Computed values

PET-OMat-S (machine-learned potential) predicts that ZrTi2N3 (P-3m1) has a cell volume (6 atoms) of 62.79 Å³.
r2SCAN gives Sc5C (R-3m) a unit cell volume (hexagonal axes, 18 atoms) of 390.4 Å³.
r2SCAN gives Rb3NiH5 (P4/mbm) a cell volume of 342.4 Å³ and a number of formula units Z of 2.
r2SCAN predicts that Cd2Hg2SeTeS2 (Cm) has a cell volume (16 atoms) of 463.0 Å³ and a volume per atom of 28.94 Å³.
r2SCAN gives CdGe2O5 (P-1) a unit-cell volume (Z = 2) of 179.8 Å³.
PBE predicts that InGa3AlAs5 (Cm) has a cell volume V (20 atoms) of 498.1 Å³.
PBEsol gives simple cubic polonium a cell volume V (1 atom) of 35.85 Å³.
r2SCAN gives K2Cu4NiCoS5 (I-4m2) a volume of the unit cell (26 atoms) of 458.9 Å³.
r2SCAN predicts that NaSbO3 (R-3c) has a unit-cell volume (hexagonal axes, 30 atoms) of 342.9 Å³ and a volume per atom of 11.43 Å³.
r²SCAN+rVV10 gives TaBr5 (tantalum pentabromide) (C2/m) a unit-cell volume (72 atoms) of 2218 Å³ and a volume per atom of 30.80 Å³.
HSEsol gives Sr2IrRuFe2Ge4 (C222) (remark: doubtful) a unit cell volume of 364.5 Å³ and a number of atoms in the cell of 20.
r2SCAN gives LaIrBeH (P4/nmm) a cell volume V (Z = 2) of 124.9 Å³.
LDA predicts that CSe2 (Cmce) (remark: doubtful: it relaxed to a cell whose proportions differ from the given one's by over 8%) has a unit cell volume of 289.4 Å³ and a number of atoms in the cell of 12.
r²SCAN+D3 gives gamma-germanium nitride a volume of the conventional unit cell of 549.4 Å³, a number of formula units Z of 8 and a volume per atom of 9.810 Å³.
vdW-DF3-opt2 gives Ta3TeBr7 (P3m1) a volume of the unit cell of 295.8 Å³, a number of atoms in the cell of 11 and a volume per atom of 26.89 Å³.
PBEsol predicts that fluorite-type PtSn2 has a unit cell volume of 268.4 Å³ and a number of formula units Z of 4.
HSE06+D3 predicts that SeS3 (P1) has a unit cell volume (4 atoms) of 117.4 Å³.
r²SCAN+rVV10 predicts that TlAgS (Pnma) has a volume of the conventional unit cell of 267.1 Å³ and a number of atoms in the cell of 12.
PET-OMat-S (machine-learned potential) gives Pb2MnZnO4 (P4/mmm) (remark: not the ground state) a cell volume (8 atoms) of 133.7 Å³ and a volume per atom of 16.71 Å³.
LDA gives ZrTiSe4 (P2/m) a conventional cell volume (6 atoms) of 131.2 Å³.
PBE predicts that SmCu2Ge2 (I4/mmm) has a volume of the conventional unit cell (Z = 2) of 175.1 Å³ and a volume per atom of 17.51 Å³.
PBEsol gives Ge2HfSnO6 (P4/m) a cell volume of 125.4 Å³ and a number of formula units Z of 1.
r2SCAN predicts that Ge2ZrSiO6 (Pmm2) has a conventional cell volume (Z = 1) of 123.5 Å³.
SevenNet-0 (machine-learned potential) gives Lu3TiO (Pm-3m) a unit cell volume (Z = 1) of 100.2 Å³.